{"formula": "Mg3Cs2H8", "sg": "C2/m", "xc": "r2SCAN", "remark": "the crystal is unstable", "energy to give off H2 [eV per molecule]": 0.35}